First-principles data

Crystal & Space group & Method & Remark & Result \\
\hline
tetragonal FeMn$_{3}$Ni$_{4}$ & I4/mmm, no. 139 & r2SCAN meta-GGA & doubtful: it relaxed to a cell whose proportions differ from the given one's by over 8% & conventional cell volume (Z = 2) 195.4 Å³; volume per atom 12.21 Å³ \\
hexagonal Ba$_{3}$BeO$_{3}$Te & P6$_{3}$/mmc, no. 194 & r2SCAN meta-GGA & - & volume of the unit cell 410.2 Å³; number of atoms in the cell 16 \\
orthorhombic I & Ccce, no. 68 & r²SCAN+D3 & - & volume of the unit cell (40 atoms) 1651 Å³ \\
orthorhombic BaO$_{6}$Ru$_{2}$Sr & Imm2, no. 44 & DFT (PBE) & - & cell volume 256.4 Å³; number of formula units Z 2 \\
tetragonal RuSiV & I4mm, no. 107 & r2SCAN meta-GGA & - & volume of the unit cell (6 atoms) 75.99 Å³; volume per atom 12.66 Å³ \\
tetragonal Ge$_{3}$Si & I-42d, no. 122 & r2SCAN meta-GGA & - & unit-cell volume (16 atoms) 352.8 Å³ \\
orthorhombic MoNiSi$_{7}$W$_{3}$ & Pmm2, no. 25 & DFT (PBEsol) & - & cell volume (Z = 1) 180.1 Å³ \\
trigonal Bi$_{2}$CoRh & P-3m1, no. 164 & OFR2 & - & unit-cell volume 77.68 Å³; number of formula units Z 1; volume per atom 19.42 Å³ \\